With DFT (r2SCAN), we obtain for orthorhombic Na2AgAs (Cmcm) a stiffness coefficient c44 of 30.5 GPa, a stiffness coefficient c55 of 10.0 GPa and a stiffness coefficient c66 of 12.0 GPa. Calculations on tetragonal BaSrZnN2 (I4mm) with DFT (r2SCAN) yield a stiffness coefficient c11 of 103 GPa, a stiffness coefficient c12 of 29.9 GPa, a stiffness coefficient c13 of 43.4 GPa, a stiffness coefficient c33 of 147 GPa, a stiffness coefficient c44 of 17.9 GPa and a stiffness coefficient c66 of 41.3 GPa. With r2SCAN+U, we obtain for CaFe4O6 (Cmcm) a stiffness coefficient c44 of 49.0 GPa, a stiffness coefficient c55 of 74.5 GPa and a stiffness coefficient c66 of 88.0 GPa. Calculations on orthorhombic SrAl2SiO3N2 (P212121) with DFT (r2SCAN) yield a stiffness coefficient c11 of 219 GPa, a stiffness coefficient c12 of 86.8 GPa, a stiffness coefficient c13 of 65.2 GPa, a stiffness coefficient c22 of 257 GPa, a stiffness coefficient c23 of 95.0 GPa and a stiffness coefficient c33 of 183 GPa.